First-principles data

[r²SCAN] Ca3PtGa3Sn2 (P-62m), 119Sn Mössbauer spectrum: isomer shift against CaSnO3 or SnO2 (Sn) = 2.00 mm/s, quadrupole splitting (Sn) = 2.15 mm/s, field gradient Vzz (Sn) = -26.0 ×10²¹ V/m², field gradient's asymmetry (Sn) = 0.00
[r²SCAN] rhombohedral SrPdGaSn (No. 160), 119Sn Mössbauer effect: isomer shift against CaSnO3 or SnO2 (Sn) = 1.99 mm/s, quadrupole splitting (Sn) = 0.14 mm/s, field gradient Vzz (Sn) = -1.71 ×10²¹ V/m², field gradient's asymmetry (Sn) = 0.00
[r²SCAN] cubic MgRuRhSn (No. 216), 119Sn Mössbauer effect: isomer shift against CaSnO3 or SnO2 (Sn) = 1.21 mm/s, quadrupole splitting (Sn) = 0.00 mm/s
[r2SCAN+rVV10] triclinic CsBiSn2Br8 (No. 2), 119Sn Mössbauer effect: isomer shift against CaSnO3 or SnO2 (Sn) = 3.81 mm/s, quadrupole splitting (Sn) = 1.04 mm/s, field gradient Vzz (Sn) = -12.2 ×10²¹ V/m², field gradient's asymmetry (Sn) = 0.36
[r2SCAN+rVV10] orthorhombic Ba5SnBi2 (No. 62), 119Sn Mössbauer effect: isomer shift against CaSnO3 or SnO2 (Sn) = 1.96 mm/s, quadrupole splitting (Sn) = -0.72 mm/s, field gradient Vzz (Sn) = 7.79 ×10²¹ V/m², field gradient's asymmetry (Sn) = 0.88
[r2SCAN+rVV10] monoclinic Rb2SnS3 (No. 12), 119Sn Mössbauer effect: isomer shift against CaSnO3 or SnO2 (Sn) = 1.29 mm/s, quadrupole splitting (Sn) = 1.32 mm/s, field gradient Vzz (Sn) = -14.2 ×10²¹ V/m², field gradient's asymmetry (Sn) = 0.88
[r²SCAN] tetragonal Sr2Zn3Al4Sn (No. 115), 119Sn Mössbauer effect: isomer shift against CaSnO3 or SnO2 (Sn) = 1.88 mm/s, quadrupole splitting (Sn) = 0.86 mm/s, field gradient Vzz (Sn) = -10.4 ×10²¹ V/m², field gradient's asymmetry (Sn) = 0.00
[r²SCAN] hexagonal Nb4SnC2Te (No. 187), 119Sn Mössbauer effect: isomer shift against CaSnO3 or SnO2 (Sn) = 1.99 mm/s, quadrupole splitting (Sn) = 2.23 mm/s, field gradient Vzz (Sn) = -26.9 ×10²¹ V/m², field gradient's asymmetry (Sn) = 0.00